We ran BEEF-vdW on a (10-10)-oriented surface of K₄ZnSb₂ [R-3m] (8.6 Å slab) (remark: doubtful: it includes the strain energy of another functional's geometry) and found that its surface energy is 0.3 J/m². When Mn₂Ir [Cmcm] is calculated with PBEsol+DMFT at 600 K with a fixed double counting, the magnetic ions' share of the states at the poorer edge of the gap by DMFT, taken as 0 if there is no gap or a wide band sets it is 0.00 %.